| Compound | Space group | Theory | Result |
|---|---|---|---|
| ZrRuCoSi2 | I-4m2 | PBEsol | ρ(300 K) 17.2 micro-ohm cm |
| tetragonal Ag2BeGeO4 | I-4 | r2SCAN | elastic tensor component C11 191 GPa; elastic tensor component C12 113 GPa; elastic tensor component C13 111 GPa; elastic tensor component C33 141 GPa; elastic tensor component C44 28.3 GPa; elastic tensor component C66 44.5 GPa |
| triclinic Ba2(C3O3N3)(OCN) | P-1 | HSE06 | high-frequency dielectric constant 2.97; refractive index n 1.72; birefringence 0.289; sub-bandgap reflectance 0.071; electronic part of the polarisability (α_el) 18.2 Å³ per formula unit |
| trigonal BeRe2O8 (beryllium perrhenate) | P-3m1 | r2SCAN+rVV10 | density of states effective mass for electrons 11 m0; effective conduction band density of states (300 K) 9.3e+20 cm⁻³; energy of the next conduction band above the lowest one 0.00 eV; m_h* 3.5 m0; m_dh* 5.3 m0; effective DOS N_v (T = 300 K) 3.1e+20 cm⁻³ |